- Ir₂EuGeSi (I4mm, No. 107): r²SCAN V/N 18 Å3/atom
- CoIrGe2 (P21), -0.8% uniaxial strain along [001]: MACE-MPA-0 (machine-learned potential) V/N 14 Å3/atom